Simulation summary

## I4La2Po (C2/m)
r2SCAN results
unit cell volume: 556.6 Å³
number of formula units Z: 2

## Ni5Cu2Au2 (Immm)
EAM (force field) results
unit cell volume: 223.0 Å³
number of formula units Z: 2
volume per atom: 12.39 Å³

## AgCu2Sn (P3m1)
PW91 results
unit cell volume (Z = 3): 198.0 Å³

## FeNi3Pd3Pt (P-4m2)
PBE results
unit cell volume (Z = 1): 107.4 Å³